Computed values

Crystal	Symmetry	Functional	Remark	Result
amorphous germanium-arsenic-selenium (23 at.% Ge, 19 at.% As and 58 at.% Se)	-	r²SCAN+rVV10	a learned potential made the glass	mass density (ρ) 4.253 g/cc; elastic modulus (E) 17.2 GPa; average coordination number 2.65; average bond length 2.407 Å; E_form -0.126 eV atom⁻¹
Fe8Co4PbGe3	P-43m	r2SCAN	-	calculated density 9.414 g/cc; mean nearest-neighbour (NN) spacing 2.466 Å; a-axis length 5.803 Å; avg. NN distance at the Pb site (8 neighbors) 2.604 Å
Sn4C5	C2/m	PBEsol	-	calculated density 6.754 g/cc; mean nearest-neighbour (NN) spacing 2.220 Å; a-axis length 11.39 Å; unit cell dimension b 3.309 Å; c-axis lattice parameter 8.446 Å; lattice angle β of the conventional cell 124.3 degrees
a-Si21.7Al9.5B8.3O41.8N18.8	-	r²SCAN+rVV10	a learned potential made the glass	mass density (ρ) 2.518 g/cc; elastic modulus (E) 107.548 GPa; cation coordination number (mean) 3.802; average bond length 1.669 Å; E_form -2.255 eV atom⁻¹